Simulation summary

With DD-RSH-CAM, we obtain for S vacancy in Al2CS (P-4m2) (remark: further charges may be stable) a charge-state transition level (2+/+) referenced to the VBM of 1.04 eV and a charge-state transition level (2+/+) under the CBM of 0.49 eV. With HSE06 hybrid DFT, we obtain for a Te_In center in AlInTe3 (#9) (remark: further charges may be stable) a charge-state transition level (−/3−) referenced to the VBM of 1.42 eV and a charge-state transition level (−/3−) under the CBM of 0.18 eV. Calculations on Ga on Ge's site in GeSb4S7 (P21/m) with r²SCAN+rVV10 with HSE06 band edges (remark: further charges may be stable) yield a charge-state transition level (+/−) referenced to the VBM of 0.96 eV and a charge-state transition level (+/−) under the CBM of 0.67 eV. With r²SCAN with HSE06 band edges, we obtain for interstitial Cu in LiCuO (I4/mmm) a charge-state transition level (+/0) referenced to the VBM of 1.20 eV, a charge-state transition level (+/0) under the CBM of 1.09 eV, a charge-state transition level (0/−) referenced to the VBM of 1.84 eV and a charge-state transition level (0/−) under the CBM of 0.46 eV. Calculations on a Li_Mg center in olivine-type GeMg2S4 (4c position, (x, y, z) = (0.23, 0.25, 0.5)) with DD-RSH-CAM yield a charge-state transition level (+/−) referenced to the VBM of 1.19 eV and a charge-state transition level (+/−) under the CBM of 3.07 eV. Calculations on a V_Zn center in AsPSiZn (#9) with r²SCAN with HSE06 band edges (remark: further charges may be stable) yield a charge-state transition level (2+/−) referenced to the VBM of 0.12 eV, a charge-state transition level (2+/−) under the CBM of 1.69 eV, a charge-state transition level (−/2−) referenced to the VBM of 0.46 eV and a charge-state transition level (−/2−) under the CBM of 1.35 eV. With HSE06 hybrid DFT, we obtain for a C_O center in La2O8S2Ta3 (#58) (Wyckoff site 4g, x = 0.13, y = 0.55, z = 0) (remark: further charges may be stable) a charge-state transition level (−/2−) referenced to the VBM of 0.72 eV and a charge-state transition level (−/2−) under the CBM of 1.08 eV. With HSE06 hybrid DFT, we obtain for a Ce_Zr center in m-O2Zr (remark: further charges may be stable) a charge-state transition level (0/−) referenced to the VBM of 3.53 eV and a charge-state transition level (0/−) under the CBM of 1.73 eV.